DFT results

Within r²SCAN+rVV10, SrCa2InN in P4/mmm is found to have an E_hull of 64 meV atom⁻¹, an atomisation energy per atom of 3.50 eV atom⁻¹, a Fermi-level density of states of 0.44 per eV per atom, a Sommerfeld constant without mass enhancement of 5.20 mJ/(mol K²) and a density of 3.87 g cm⁻³.

Within r²SCAN+rVV10, Y4GeSb2Se in P2/m is found to have an E_hull of 32 meV atom⁻¹, an atomisation energy per atom of 5.22 eV atom⁻¹, a Fermi-level density of states of 0.13 per eV per atom, a Sommerfeld constant without mass enhancement of 2.56 mJ/(mol K²), a density of 5.76 g cm⁻³ and a SOC-corrected formation energy of -1.503 eV atom⁻¹.